SbAs₇O₂₀ in P1, (101) facet by r2SCAN+rVV10 → surface energy 1.13 J/m2
V₂ZnN in R3̄m, (112̄0) facet, film thickness 8.6 Å by HSE06 (remark: doubtful: it includes the strain energy of another functional's geometry) → surface energy 2.29 J/m2
RbAgS₃ in C2/c, (001) facet, film thickness 3.5 Å by r2SCAN → surface energy 0.15 J/m2
ordered Mg₀.₁₂₅Cd₀.₈₇₅Te in F4̄3m, (110) facet, a half-occupied layer of Cd₄Te₄ termination above MgCd₃Te₄ by r2SCAN+rVV10 → surface energy 0.47 J/m2